Calculated properties

At the r2SCAN level, La2ScIn2 (Immm, orthorhombic) shows a net magnetic moment μ of 0.30 Bohr magnetons per atom.
According to r2SCAN, LiCu3S8 (R-3) has a net magnetic moment μ of 0.00 Bohr magnetons per atom.